| crystal | space group | case | functional | remark | defect formation enthalpy with the Fermi energy at midgap [eV] |
|---|---|---|---|---|---|
| orthorhombic Sr2GeSe4 | Ama2 | V_{Se}, site 8c at 0.06 0.28 0.14, in the growth that favours it most | r2SCAN+rVV10 with HSE06 band edges | further charges may be stable | 1.58 |
| orthorhombic Lu2WO6 | P212121 | V_{Lu}, site 4a at 0.01 0.1 0.47, in the growth that favours it most | r2SCAN with HSE06 band edges | further charges may be stable | 2.54 |
| NaInSnS4 | I-4 | S vacancy, in the growth that favours it most | r2SCAN+rVV10 with HSE06 band edges | - | 0.94 |
| hexagonal ordered W0.75Mo0.25Se2 | P-6m2 | V_{Se}, site 2h at 1/3 2/3 0.44, in the growth that favours it most | r2SCAN+rVV10 with HSE06 band edges | - | 2.16 |
| wurtzite ZnS | P63mc | P on S's site, in the growth that favours it most | r2SCAN with HSE06 band edges | - | 0.58 |
| chalcopyrite ZnSiAs2 | - | P_{Si}, in the growth that favours it most | r2SCAN with HSE06 band edges | - | 1.19 |
| CrVO4-type InPO4 | Cmcm | N_{O}, site 8g at 0.24 0.47 0.25, in the growth that favours it most | r2SCAN with HSE06 band edges | - | 2.36 |
| scheelite-type SrZnF4 | - | V_{F}, in the growth that favours it most | r2SCAN with HSE06 band edges | further charges may be stable | -0.23 |
| Ruddlesden–Popper Ba3Sn2O7 | - | Sn_{Ba}, site 4e at 0 0 0.19, in the growth that favours it most | r2SCAN with HSE06 band edges | further charges may be stable | 1.27 |
| monoclinic CsCdAsSe3 | P21/c | H_{i}, in the growth that favours it most | r2SCAN+rVV10 with HSE06 band edges | further charges may be stable | 1.58 |
| monoclinic Ag2HgGeTe2S2 | C2 | Ni_{Ge}, in the growth that favours it most | r2SCAN+rVV10 with HSE06 band edges | further charges may be stable | 1.18 |
| Ba2MgAs2 | Cmc21 | Mg vacancy, in the growth that favours it most | r2SCAN+rVV10 with HSE06 band edges | - | 1.20 |
| tetragonal MgZrN2 | I41/amd | V_{Mg}, in the growth that favours it most | r2SCAN with HSE06 band edges | - | 3.77 |
| LaPdSbO6 | P312 | Zr on La's site, in equilibrium with the phases into which the crystal would decompose | r2SCAN with HSE06 band edges | further charges may be stable | 1.68 |
| ullmannite-type IrSbSe | - | O_{Se}, in the growth that favours it most | r2SCAN with HSE06 band edges | - | 1.59 |
| α-CdP2 | - | Se_{P}, site 4a at 0.01 0.73 0.15, in the growth that favours it most | r2SCAN with HSE06 band edges | further charges may be stable | 1.50 |
| tetragonal Ag2MgSnS4 | I-4 | Sn_{Mg}, in the growth that favours it most | r2SCAN with HSE06 band edges | further charges may be stable | 1.03 |
| tetragonal ordered GaSb0.75As0.25 | I-42m | Sb_{As}, in the growth that favours it most | r2SCAN+rVV10 with HSE06 band edges | - | -0.03 |
| orthorhombic KGaH4 | Pnma | H_{i}, in equilibrium with the phases into which the crystal would decompose | r2SCAN with HSE06 band edges | - | 0.75 |
| monoclinic Cu2HgSiTeS3 | Cm | F_{Te}, in the growth that favours it most | r2SCAN with HSE06 band edges | - | 0.70 |
| monoclinic K2ThSeS2 | C2/m | Se_{S}, in the growth that favours it most | r2SCAN+rVV10 with HSE06 band edges | - | 0.02 |
| SrMgF4 | Cmc21 | Sm on Sr's site, in the growth that favours it most | r2SCAN with HSE06 band edges | further charges may be stable | -2.17 |
| chalcopyrite BeGeN2 | - | H_{i}, in the growth that favours it most | r2SCAN with HSE06 band edges | further charges may be stable | 2.02 |
| monazite-type BiPO4 | P21/c | Cl_{O}, site 4e at 0.18 0.51 0.24, in the growth that favours it most | r2SCAN with HSE06 band edges | further charges may be stable | 1.28 |